Computed values

Ba2RhPdSn4 in Amm2, #38 was studied in DFT (LDA), where its computed band gap equals 0.0 eV.

Within DFT-r2SCAN, Ra4CaCu2O6(CO3) in Amm2 is found to have a formation energy of -2.2 eV/atom.